Calculated properties

At the r²SCAN shifted to the HSE06 gap level, monoclinic Ag1 As2 Na1 O6 (C2/c, No. 15) shows an onset of direct absorption at 1 per μm of 3.58 eV, a computed onset above band gap of 0.60 eV, an onset of direct absorption at 10 per μm of 5.35 eV, a direct absorption at 589 nm of 0.00 per μm and an efficiency of an ideal solar cell 0.5 μm thick by direct absorption of 1.3 %.
According to SevenNet-0 (machine-learned potential), tetragonal Hf2 N1 Ta1 Ti1 (P4/mmm, No. 123) has a lowest optical phonon at the zone centre (negative if imaginary) of 37.77 cm⁻¹.
According to SOGGA, triclinic Co1 Ni3 Pt4 Se16 (P1, No. 1) has a computed band gap of 0.00 eV.
At the DFT-r2SCAN level, trigonal In1 O6 Re1 Sr1 (P-31c, No. 163) shows a density of 6.11 g/cm³, an energy above competing phases of 120 meV/atom and a cohesive energy of 5.30 eV/atom.
According to r²SCAN with HSE06 band edges, a zinc vacancy in monoclinic Li3 O6 Sb1 Zn2 (C2/m, No. 12) (remark: further charges may be stable) has a zero phonon line (electron capture at charge -1) of 3.27 eV, a relaxation energy (electron capture at charge -1) of 1.33 eV, a mean phonon energy (electron capture at charge -1) of 58 meV, a lower bound on the Huang Rhys factor (electron capture at charge -1) of 22.8, a classical barrier to nonradiative capture (electron capture at charge -1) of 0.71 eV and an emission peak if radiative (electron capture at charge -1) of 1.94 eV.
According to DFT-r2SCAN, tetragonal Ge1 N2 Sr1 (I-42d, No. 122) has a quadrupole coupling size (Ge) of 22.1 MHz, a highest NQR line (Ge) of 3.69 MHz, a field gradient Vzz (N) of 4.67 ×10²¹ V/m², a field gradient's asymmetry (N) of 0.14, a quadrupole coupling size (N) of 2.31 MHz and a highest NQR line (N) of 1.81 MHz.
According to DFT-r2SCAN, cubic barium erbium niobate (Fm-3m, No. 225) has a bulk over shear modulus of 1.69, a longitudinal sound speed of 6.26 km/s, a transverse sound speed of 3.60 km/s, a mean sound speed of 4.00 km/s, a Debye temperature of 483 K and a minimum lattice thermal conductivity of 1.2 W/(m K).
According to r²SCAN with independent particles and HSE06's gap, at long wavelengths, orthorhombic Nb1 O3 Y1 (Pca21, No. 29) has a long-wave birefringence by independent particles of 0.667 and a long-wave refractive index by independent particles of 2.55.
According to r²SCAN+rVV10, Ti3Fe2Ni (P4/mmm) has a computed band gap of 0.00 eV.
According to r²SCAN+rVV10, CrHfSe4 (P2/m) has a field gradient Vzz (Cr) of 2.23 ×10²¹ V/m², a field gradient's asymmetry (Cr) of 0.31, a quadrupole coupling size (Cr) of 8.09 MHz, a highest NQR line (Cr) of 4.11 MHz, a field gradient Vzz (Hf) of -6.88 ×10²¹ V/m² and a field gradient's asymmetry (Hf) of 0.15.
At the DFT-HSE06 level, a sulfur vacancy in monoclinic Bi3 In5 S12 (C2/m, No. 12) (4i site at (0.19, 0, 0.35)) (remark: further charges may be stable) shows a transition level above valence band (+2/0) of 1.63 eV and a transition level below conduction band (+2/0) of 0.45 eV.
According to DFT-r2SCAN, cubic La6 Ni6 P17 (I-43m, No. 217) has a mean on site force constant (La) of 97 N/m, a mean on site force constant (Ni) of 184 N/m and a mean on site force constant (P) of 180 N/m.
At the r²SCAN+SOC level, tetragonal Mn2 Ti1 V1 (P4/mmm, No. 123) shows an orbital moments (spins along c, V) of -0.024 μB, an orbital moments (spins along a, Ti) of -0.011 μB and an orbital moments (spins along a, V) of -0.024 μB.
At the r²SCAN+rVV10 level, Nb3Te4Se2 (P3m1) shows a states at Fermi level with spin-orbit coupling of 0.41 per eV per atom.
At the DFT-r2SCAN level, MgAu6In (Amm2) shows an elastic constant (C44) of 16.8 GPa, an elastic constant (C55) of 22.0 GPa and an elastic constant (C66) of 21.1 GPa.
According to DFT-r2SCAN, PbFCl-type calcium fluorochloride (absolute temperature 600 K) has a lattice thermal conductivity (a) of 2.2 W/(m K), a lattice thermal conductivity (b) of 2.2 W/(m K) and a lattice thermal conductivity (c) of 1.1 W/(m K).